Q: What does r²SCAN shifted to the HSE06 gap give for Gd4Al4O11 (Pm)?
A: The refractive index at 589 nm (along b) is 2.17, the refractive index at 589 nm (at 37° from a) is 2.29 and the refractive index at 589 nm (at 38° from c) is 2.35.

Q: What does r²SCAN+rVV10 give for GeSiS3 (P2_1/c) (absolute temperature 600 K)?
A: The lattice thermal conductivity (a) is 0.64 W/(m K), the lattice thermal conductivity (b) is 0.63 W/(m K) and the lattice thermal conductivity (c) is 1.8 W/(m K).